Computed values

Al5C3N in P6_3mc, hexagonal by r²SCAN → unit cell volume (18 atoms) 202.6 Å³
TlCrGeSe3 in P2_1/m, monoclinic by r²SCAN+rVV10 → unit cell volume (12 atoms) 295.8 Å³